Computed values

## Pt2MnSi in Cmcm
r2SCAN meta-GGA results
Mn spin moment magnitude (with SOC): 4.08 μ_B
net spin magnetisation including spin-orbit coupling: 4.20 μB per formula unit